{"compound": "Li₂BaP₂", "space_group": "I4/mmm, No. 139", "method": "a calculation of masses (PBEsol's bands fitted to HSE06's, with spin-orbit coupling)", "mean hole mass in HSE06 [mₑ]": 0.55, "complexity factor of the holes in HSE06": 6.1, "density-of-states mass of the holes in HSE06 [mₑ]": 1.86, "hole mass in HSE06, in the lightest direction [mₑ]": 0.34, "hole mass in HSE06, in the heaviest direction [mₑ]": 0.82, "least vertical distance from the holes' band to the next, near its edge, in HSE06 [eV]": 0.03}